crystal, space group, case, theory, remark, result
tetragonal CaCoFeF6, P42nm, -, r2SCAN+U, -, electron density of states mass 39 m_e; effective density of conduction states at 300 K 6e+21 per cm³; distance to the next conduction band of its spin 0.00 eV; distance to the conduction bottom of the other spin 0.66 eV; hole density of states mass 17 m_e; effective density of valence states at 300 K 1.8e+21 per cm³
2H-WSe2, P63/mmc, nearest-neighbor N_Se–V_W pair, HSE06 hybrid DFT, N_Se–v_W(0) is lower with its parts further apart; another spin is within 0.1 eV, net spin moment (charge 0) 3 μB